Calculated properties

At the rev-vdW-DF2 level, NiSb4Te7 (P-3m1, No. 164) shows a volume of the conventional unit cell (Z = 1) of 356.2 Å³.

At the r²SCAN+D3(BJ) level, Mg2O4Sn (C2/m, No. 12) shows a volume of the conventional unit cell (14 atoms) of 174.8 Å³.

At the r²SCAN+U level, CsRbTi4V6O24 (R-3) shows a volume of the conventional unit cell (hexagonal axes) of 1646 Å³ and a number of atoms in the cell of 108.

At the DFT-r2SCAN level, Co2FeMnP2 (Pmc2_1, No. 26) shows a volume of the conventional unit cell of 132.7 Å³ and a number of atoms in the cell of 12.

According to SOGGA, AlCo4Nb (F-43m, No. 216) has a volume of the conventional unit cell (24 atoms) of 280.0 Å³.

According to DFT-r2SCAN, CuLuP2 (P4/nmm, No. 129) has a volume of the conventional unit cell of 128.0 Å³ and a number of atoms in the cell of 8.

At the DFT-HSE06 level, MgO (R3m, No. 160) shows a volume of the conventional unit cell (hexagonal axes, 24 atoms) of 284.7 Å³.

At the DFT-PBE level, ReV (Pm-3m, No. 221) shows a volume of the conventional unit cell of 27.98 Å³ and a number of atoms in the cell of 2.

At the r²SCAN+SOC level, rock-salt CTa (Fm-3m, No. 225) shows a volume of the conventional unit cell of 88.74 Å³, a number of atoms in the cell of 8 and a volume per atom of 11.09 Å³.

At the DFT-PBEsol level, OsP (Pnma, No. 62) shows a volume of the conventional unit cell of 111.1 Å³ and a number of formula units Z of 4.

According to PET-OMat-S (machine-learned potential), As3Ba2Mn2PRh2 (C2, No. 5) has a volume of the conventional unit cell of 422.2 Å³ and a number of formula units Z of 2.

According to DFT-r2SCAN, O6PPb2Sb (Fm-3m, No. 225) has a volume of the conventional unit cell (Z = 4) of 502.4 Å³.

At the r²SCAN+U level, ε-LiO5PV shows a volume of the conventional unit cell (32 atoms) of 338.9 Å³.

According to DFT-r2SCAN, Ga3Ir4Mn (Im-3m, No. 229) has a volume of the conventional unit cell of 221.3 Å³ and a number of formula units Z of 2.

At the DFT-r2SCAN level, Al12Cr (Im-3, No. 204) shows a volume of the conventional unit cell (26 atoms) of 412.8 Å³.

At the DFT-r2SCAN level, GaN4ScZnZr (R3m, No. 160) shows a volume of the conventional unit cell (hexagonal axes) of 283.9 Å³ and a number of atoms in the cell of 24.

According to rSCAN, B3N2As (P3m1) has a volume of the conventional unit cell (Z = 1) of 49.69 Å³ and a volume per atom of 8.281 Å³.

According to SevenNet-0 (machine-learned potential), h-O3W (P6/mmm, No. 191) has a volume of the conventional unit cell (Z = 3) of 188.4 Å³.

According to DFT-r2SCAN, Cu3LiZn2 (P-3m1, No. 164) has a volume of the conventional unit cell (Z = 1) of 73.50 Å³.

At the r²SCAN+rVV10 level, Na2HgCl4 (Cmmm) shows a volume of the conventional unit cell of 341.5 Å³, a number of formula units Z of 2 and a volume per atom of 24.39 Å³.

At the DFT-PBEsol level, CuO6OsSr2 (I4/m, No. 87) (remark: doubtful) shows a volume of the conventional unit cell of 242.8 Å³ and a number of atoms in the cell of 20.

At the r²SCAN+rVV10 level, Ag2CuTaTe4 (P-42m, No. 111) shows a volume of the conventional unit cell of 237.5 Å³ and a number of formula units Z of 1.

At the PET-MAD-S 1.6 (machine-learned potential) level, PtTaZnZr (P4mm, No. 99) shows a volume of the conventional unit cell of 69.61 Å³ and a number of atoms in the cell of 4.

According to DFT-r2SCAN, Al8Fe4Y (I4/mmm, No. 139) has a volume of the conventional unit cell (26 atoms) of 379.9 Å³.

According to PET-MAD-S 1.6 (machine-learned potential), LiPSSe (Pm, No. 6) has a volume of the conventional unit cell of 78.49 Å³, a number of atoms in the cell of 4 and a volume per atom of 19.62 Å³.

At the rMS-RPBEl level, AgGe2LaRu2 (P4mm, No. 99) shows a volume of the conventional unit cell of 115.2 Å³ and a number of atoms in the cell of 6.

At the r²SCAN+U level, F6LiVZn (P321, No. 150) shows a volume of the conventional unit cell of 287.8 Å³ and a number of atoms in the cell of 27.

According to DFT-r2SCAN, Al5Hf2Mg (Pbam, No. 55) has a volume of the conventional unit cell of 276.5 Å³, a number of formula units Z of 2 and a volume per atom of 17.28 Å³.

At the DFT (LDA) level, CaZn5 (P6/mmm, No. 191) shows a volume of the conventional unit cell of 95.29 Å³, a number of atoms in the cell of 6 and a volume per atom of 15.88 Å³.

According to DFT-r2SCAN, Br17Li10Sc3Te (I-4c2, No. 120) has a volume of the conventional unit cell (124 atoms) of 3109 Å³ and a volume per atom of 25.07 Å³.

At the DFT-r2SCAN level, Ag3F12K5 (P-1, No. 2) shows a volume of the conventional unit cell (Z = 1) of 337.8 Å³.

At the DFT-r2SCAN level, ScNi4Cu (F-43m) shows a volume of the conventional unit cell (24 atoms) of 293.4 Å³ and a volume per atom of 12.22 Å³.